Compound	Symmetry	System	Functional	Remark	Result
LiMgN	Pnma	holes	r2SCAN + spin-orbit coupling	-	Seebeck coefficient at 300 K and a carrier concentration of 1e+18 cm⁻³ 662 uV/K; Seebeck coefficient at 300 K and a carrier concentration of 1e+19 cm⁻³ 465 uV/K; Seebeck coefficient at 300 K and a carrier concentration of 1e+20 cm⁻³ 280 uV/K; Seebeck coefficient at 300 K and a carrier concentration of 1e+21 cm⁻³ 141 uV/K
Sc3Ag4Sn4	Immm	-	r2SCAN	-	calculated energy gap 0.0 eV
BaNbVO6	P3	at 300 kelvin	r2SCAN	-	percentage ratio of third-order to harmonic forces under classical thermal sampling 14; percent 4-phonon contribution to τ⁻¹ of heat-carrying phonons 9; off-diagonal contribution to lattice thermal conductivity in percent 14
MgP8N14	Cmcm	-	r2SCAN	-	bulk elastic modulus 124 GPa
ordered W0.5Mo0.5Ru3 (0001) surface	P-3m1	slab thickness = 8.6 Å	HSE06	-	near-Fermi-level density of states (DOS, window half-width ≈ 0.2 eV) 0.756 states/eV per atom
film of PtGeSe(010) (Pca21) on BiOBr(001) (P4/nmm)	-	-	r2SCAN+rVV10 with HSE06 band edges	-	valence-band edge of PtGeSe above that of BiOBr 2.11 eV
LaTiSiO5	C2/c	-	r2SCAN+U and HSE06	-	wavenumber ν̃ of the most intense IR line 574 1/cm; band strength A of the most intense IR absorption 1556 km/mol; total integrated IR intensity 7746 km/mol; largest ω_LO among the polar modes 982 1/cm
CaY3Fe	Pm-3m	-	r2SCAN	-	cell volume per atom 32 A^3/atom
Zr3Ni4Bi2Sb2	I-42m	-	r2SCAN	-	bulk elastic modulus 111 GPa
BiAlCl6	P21/c	-	r2SCAN+rVV10	-	EFG V_zz (Bi) -54.1 ×10²¹ V/m²; bismuth electric field gradient (EFG) asymmetry parameter 0.33; magnitude of e²qQ/h at the Bi site 552 MHz; Bi NQR frequency ν_NQR (highest line) 91.2 MHz; EFG V_zz (Al) -0.80 ×10²¹ V/m²; aluminum electric field gradient (EFG) asymmetry parameter 0.49
Cmcm YSi(010) on P63/mmc LiO(10-10)	-	-	r2SCAN+rVV10	this method failed a lab check: work of separation	work of separation per unit area 4.16 J/m^2
Ir(001) bonded to PbO(001)	-	-	r2SCAN+rVV10	this method failed a lab check: a work of adhesion's change between two substrates	interface separation energy 1.54 J/m^2; work of adhesion (limited to the metal's work of cohesion) 1.54 J/m^2; contact angle 125 deg
PtTe2	P63mc	-	r2SCAN+D3(BJ)	-	near-Fermi-level density of states (DOS, window half-width ≈ 0.2 eV) 0.316 states/eV per atom; energy difference ΔE with respect to the octahedral 1T phase 14.87 meV atom⁻¹
Ba7B4S13 (001) surface	C2/c	outermost layer a half layer of S, subsurface S, from the bulk band edges	r2SCAN+rVV10	-	E_vac − E_VBM 5.5 eV
Mg30CdZnO32	P4/mmm	-	r2SCAN	-	Mg RMS displacement per axis at 298 K 0.064 Å; Cd RMS displacement per axis at 298 K 0.058 Å; Zn RMS displacement per axis at 298 K 0.067 Å; O RMS displacement per axis at 298 K 0.064 Å
Cu2RuO3	C2/m	-	r2SCAN	the magnetic order is undecided	maximum on-site magnetic moment 0.92 Bohr magnetons; saturation magnetic polarisation J_s 0.17 T; magnitude of the spin polarization at the Fermi level 29 %; ferromagnetic stabilization energy relative to the lowest competing magnetic order -9 meV per magnetic atom
LaB2O4Cl	P-1	at 600 kelvin	r2SCAN	-	phonon thermal conductivity 2.6 W/m-K; monoisotopic lattice thermal conductivity 2.7 W/m-K; lattice thermal conductivity at a crystallite size of 100 nm 2.5 W/m-K; phonon thermal diffusivity D_ph 1.0 mm²/s; isochoric volumetric heat capacity 2.56 MJ/(m³ K); heat-capacity-weighted anharmonic phonon linewidth as a percentage of frequency 5.4
CuMg4O5	C2/m	-	r2SCAN	-	Cu RMS displacement per axis at 298 K 0.066 Å; Mg RMS displacement per axis at 298 K 0.066 Å; O RMS displacement per axis at 298 K 0.067 Å
PdAu6Zn	I4/mmm	-	r2SCAN	-	volume-normalized absorption cross section of a small nanosphere in water (400–700 nm) 26 μm²/μm³; volume-normalized absorption cross section of a small nanosphere in water (700–1350 nm) 3.9 μm²/μm³
CoCrF7	C2/m	-	r2SCAN+U+rVV10	-	bulk elastic modulus 42 GPa
CsIBr2	P63/mmc	-	r2SCAN	-	directional harmonic mean hole mass ⟨1/m_h*⟩⁻¹ 2.038 m₀; second-order elastic constant C11 8.38 GPa; second-order elastic constant C12 5.66 GPa; second-order elastic constant C13 5.72 GPa; second-order elastic constant C33 9.28 GPa
SrSn(010) (Cmcm)/InSe(0001) (P63/mmc)	-	-	r2SCAN+rVV10	this method failed a lab check: work of separation	work of separation per unit area 0.73 J/m^2
NbIr2	C2/m	on the lattice of CrIr2	PBEsol	-	bulk elastic modulus 552 GPa
LiZr3O	Pm-3m	-	r2SCAN	-	bulk elastic modulus 116 GPa
Sc4Zr3O12	R3	temperature: 300	Boltzmann equation in r2SCAN	-	average κ_L at 300 K (BTE, r2SCAN) 3.64 W/m-K; minimum over directions of the r2SCAN lattice thermal conductivity (LTC) at 300 K 3.30 W/m-K; highest-to-lowest directional ratio of lattice thermal conductivity κ_l at 300 K obtained by solving the BTE with r2SCAN force constants 1.28; mean relative phonon linewidth at 300 K (BTE, r2SCAN) 3.27 %; coherence fraction κ_C/(κ_P + κ_C) at 300 K from r2SCAN BTE calculations 22.08 %
CO2	Pnma	pressure: 0.5 GPa	LDA	-	directional harmonic mean hole mass ⟨1/m_h*⟩⁻¹ 3.932 m₀
CaLa2Cu2O7	I4/mmm	-	r2SCAN	-	net magnetic moment μ 0.0 μ_B/atom
Nb5Ni2	I4/mmm	on the lattice of Nb5Pd2	HSEsol	-	near-Fermi-level density of states (DOS, window half-width ≈ 0.2 eV) 0.854 states/eV per atom
HfSeCl2	R3m	-	HSE06	-	theoretical density 6.756 g/cc; average nearest-neighbor distance ⟨d_NN⟩ 2.707 Å; cell length a 4.520 Å; cell length c 13.68 Å; average Cl-site bond length (6 nearest neighbors) 2.786 Å
RbMgH3	R-3m	-	r2SCAN	-	E_hull 6 meV atom⁻¹; cohesive energy 2.22 eV/atom; theoretical density 2.48 g/cc
Ti3CoNi2	P-3m1	-	r2SCAN + spin-orbit coupling	-	orbital moment of Co for c-axis magnetisation 0.045 Bohr magnetons; Co orbital moment for magnetization along the a axis 0.045 Bohr magnetons
ScSbO4	Cmmm	p-type conduction	r2SCAN + spin-orbit coupling	-	(S²σ/τ)_max at T = 300 K 5.3 ×10¹⁰ W/(m K² s); (S²σ/τ)_max at T = 600 K 14 ×10¹⁰ W/(m K² s); (S²σ/τ)_max at T = 900 K 26 ×10¹⁰ W/(m K² s)